DFT results

Calculations on Y2MnSnO6 [R3] with r2SCAN+U yield a CV,m at 50 K of 28 J/(mol K), a CV,m at 100 K of 83 J/(mol K), a CV,m at 200 K of 162 J/(mol K), a CV,m at 298 K of 200 J/(mol K), a CV,m at 600 K of 235 J/(mol K) and a CV,m at 1000 K of 244 J/(mol K). With DFT (r2SCAN), we obtain for sodium indate (NaInO2) [R-3m] a CV,m at 50 K of 11.2 J/(mol K), a CV,m at 100 K of 35.6 J/(mol K), a CV,m at 200 K of 68.8 J/(mol K), a CV,m at 298 K of 82.8 J/(mol K), a CV,m at 600 K of 95.2 J/(mol K) and a CV,m at 1000 K of 98.0 J/(mol K). With DFT (r2SCAN), we obtain for Sr3Co(CN)3 [P6_3/m] a CV,m at 50 K of 51 J/(mol K), a CV,m at 100 K of 103 J/(mol K), a CV,m at 200 K of 156 J/(mol K), a CV,m at 298 K of 184 J/(mol K), a CV,m at 600 K of 219 J/(mol K) and a CV,m at 1000 K of 235 J/(mol K). Calculations on YMn2Ge2 [I4/mmm] with DFT (r2SCAN) yield a CV,m at 50 K of 34.5 J/(mol K), a CV,m at 100 K of 79.0 J/(mol K), a CV,m at 200 K of 109.5 J/(mol K), a CV,m at 298 K of 117.5 J/(mol K), a CV,m at 600 K of 123.0 J/(mol K) and a CV,m at 1000 K of 124.0 J/(mol K).